Simulation summary

Compound; Space group; System; Theory; Remark; Result; experiment
La6GeSe3S2; C2/m, No. 12; -; r2SCAN+rVV10; -; "Drude plasma frequency 3.30 eV; root-mean-square Fermi velocity 5.18 ×10⁵ m/s; λ × ρ_0 24.8 ×10⁻¹⁶ Ω m²; min. plasma freq. 2.95 eV; ω_p,max 3.63 eV; ρλ along the most favorable axis 20.9 ×10⁻¹⁶ Ω m²"; -
Mo3CrGa2C2; P3m1, No. 156; -; r²SCAN; -; mean local plus induced spin moment per Cr atom 2.4 Bohr magnetons; -
In2O(PO4); P-1, No. 2; at 600 K; r²SCAN; -; "intragranular κ_lat along the a axis (grain size 100 nm) 1.8 W/(m·K); κ_L along b in a single 100 nm grain 2.0 W/(m·K); c-axis lattice thermal conductivity of a single 100 nm grain 1.4 W/(m·K)"; -
Y2Ni2Sn; P4/mbm, No. 127; -; r²SCAN; -; "principal component of the electric field gradient at the tin site 9.66 ×10²¹ V/m²; electric field gradient asymmetry η at the tin nucleus 0.00"; -
BaSc2F8; C2/m, No. 12; electrons in the conduction band; HSE06+SOC; The electrons are so heavy that they may hop rather than move in bands, which the calculation assumes; "thermopower S with 1e+18 carriers/cm³ at 900 K -850 μV K⁻¹; thermopower S with 1e+19 carriers/cm³ at 900 K -652 μV K⁻¹; thermopower S with 1e+20 carriers/cm³ at 900 K -453 μV K⁻¹; thermopower S with 1e+21 carriers/cm³ at 900 K -255 μV K⁻¹"; -
zinc blende CoO; -; -; r2SCAN+U; -; "electron density-of-states effective mass 0.38 mₑ; effective density of states in the conduction band at room temperature 5.9e+18 cm⁻³; energy separation to the next conduction band of the same spin 1.23 eV; hole effective mass m_p* 3.3 mₑ; m_h* (DOS) 8.8 mₑ; 300 K effective density of valence-band states N_V 6.6e+20 cm⁻³"; -
RuW2C2N; Amm2; -; PET-OMAD-S (machine-learned potential); -; frequency of the lowest Γ-point optical mode (negative values denote imaginary frequencies) -35.15 1/cm; -
2H-AlN; -; complex of a Be atom occupying an Al lattice site and a Be atom occupying an Al lattice site; HSE; -; "total spin moment for q = -1 1 Bohr magnetons; total spin moment for q = -2 0 Bohr magnetons"; -
GdYScSbO7; Imma; -; r²SCAN; -; "r.m.s. amplitude of vibration of scandium parallel to the a axis at 298 K 0.063 angstrom; b-axis RMS displacement of Sc at 298 K 0.061 angstrom; Sc c-axis RMS displacement at 298 K 0.061 angstrom; r.m.s. amplitude of vibration of antimony parallel to the a axis at 298 K 0.050 angstrom; b-axis RMS displacement of Sb at 298 K 0.049 angstrom; Sb c-axis RMS displacement at 298 K 0.051 angstrom"; -
C7H2N2S2F3; P-1, No. 2; (110)-oriented surface; r2SCAN+rVV10; -; surface energy per unit area 0.13 J/m2; -
Rb2SrPbF6; Fm-3m; -; HSE; -; "computed smallest direct gap 5.99 eV; computed band gap with SOC 5.59 eV; computed minimum direct band gap with spin-orbit coupling 5.59 eV"; -
HfMnSb2; P-3m1, No. 164; -; r²SCAN; metallic, and in good metals electrons carry most of the heat; "B/G 1.60; longitudinal sound velocity 3.83 km s⁻¹; shear wave velocity 2.24 km s⁻¹; average elastic wave velocity v_m 2.48 km s⁻¹; θ_Debye 258 K; minimum lattice thermal conductivity 0.56 W/(m·K)"; -
Ac2O3; P-3m1, No. 164; -; r²SCAN; -; "mass per unit volume 9.09 g/cm3; formation energy with respect to competing phases -463 meV per atom; E_coh 6.70 eV/atom"; density = 9.19 g/cm³ (hexagonal La2O3 type, X-ray diffraction)
In3Al2B3P8; P222; -; r²SCAN; -; maximum first-shell P–neighbour separation r_max 2.475 angstrom; -
Sn4Hg2SeS2Te3; Pm, No. 6; -; GW (G0W0@r2SCAN); -; "strong-absorption onset (α = 10 μm⁻¹) 1.386 eV; spectral reflectance at 589 nm 50.69 %; n(589 nm) 4.122; absorption index k at 589 nm 2.683; n(193 nm) 1.330; absorption index k at 193 nm 1.795"; -
monoclinic ZrO2; -; complex of a Sc atom occupying a Zr lattice site and a Hf atom occupying a Zr lattice site; r²SCAN; -; pairing energy for Hf_Zr^0 + Sc_Zr^-1 ⇌ (Hf_Zr–Sc_Zr)^-1 (positive means attraction) 0.01 eV; -
BeB2C2; Pmmn, No. 59; at 300 K; r²SCAN; -; "median mean free path (MFP) of heat-conducting phonons 180 nm; median group velocity of heat-carrying phonons 9.4 km s⁻¹; median τ_ph (heat carriers) 17 ps"; -
BaMo0.5Sn0.5(PO4)2; P-1; random alloy; r2SCAN+U; -; atomic volume 14.2 Å³ per atom; -
Nb3MoSe2Te6; P3m1, No. 156; -; rev-vdW-DF2; -; computed bandgap energy 0.00 eV; -
MnPd4Pt; C2/m; -; r²SCAN; -; magnetic moment per atom 0.00 μB/atom; -
Ag2CrO2(PO4); C2/m, No. 12; -; r2SCAN+U shifted to the HSE06 gap; -; "refractive index at 589 nm for light polarized along b 2.33; refractive index at 589 nm at 17° to the c axis 2.40; refractive index at 589 nm in a direction 15° from the a axis 3.14"; -
Li4FeSi2O7; Cc, No. 9; -; r2SCAN+U; -; m_e* 41.00 mₑ; -
YRu2Ge2B; P4/mmm, No. 123; -; r²SCAN; -; "CIELAB lightness 70; a* (CIELAB colour) 4; yellowness (b*) 2; chroma (C*_ab) 4"; -
SrCa3Hf4O12; Pm, No. 6; N atom occupying an O lattice site, site 2c at 0.69 0.31 0.66; r2SCAN with HSE06 band edges; further charges may be stable; "ε(+3/+2) − E_v 1.51 eV; E_c − ε(+3/+2) 4.56 eV; ε(+2/+1) − E_v 1.52 eV; E_c − ε(+2/+1) 4.55 eV; ε(+1/0) − E_v 1.77 eV; donor ionization energy (+1/0) 4.29 eV"; -
CaAlSi; P4/nmm, No. 129; -; LDA; -; mean density of states in a window of roughly ±0.2 eV centred on E_F 0.649 states/eV per atom; -
Cs2SrMgI6; Fm-3m, No. 225; -; r2SCAN+rVV10; -; E_f -1.65 eV/atom; -
Mg2PtO4; Imma, No. 74; -; r2SCAN shifted to the HSE06 gap; -; "n(0) 2.07; electronic part of the relative permittivity (ε_el) 4.27; n(589 nm) 2.13; long-wavelength birefringence 0.153; birefringence at 589 nm 0.166; Abbe's number 24"; -
NiRh3B3; R-3, No. 148; -; r²SCAN; -; "Drude plasma frequency 3.13 eV; root-mean-square Fermi velocity 3.47 ×10⁵ m/s; λ × ρ_0 18.8 ×10⁻¹⁶ Ω m²; min. plasma freq. 3.04 eV; ω_p,max 3.30 eV; ρλ along the most favorable axis 16.4 ×10⁻¹⁶ Ω m²"; -
cubic PbS(100) with a cubic ErAs(100) overlayer; -; -; r2SCAN+rVV10; -; shortest interatomic distance across the interface 2.71 angstrom; -
K3TaSe4; Pnma; -; r2SCAN+rVV10; -; "B/G 2.24; longitudinal sound velocity 2.76 km s⁻¹; shear wave velocity 1.46 km s⁻¹; average elastic wave velocity v_m 1.63 km s⁻¹; θ_Debye 153 K; minimum lattice thermal conductivity 0.31 W/(m·K)"; -
La2HfZrO7; Cm, No. 8; -; r2SCAN+D3(BJ)-ATM; -; static relative permittivity 11.4; -
BaGa(BO3)F2; P63/m, No. 176; B-site vacancy, in the growth that favours it most; r2SCAN with HSE06 band edges; further charges may be stable; formation energy at the VBM for charge state -3 16.41 eV; -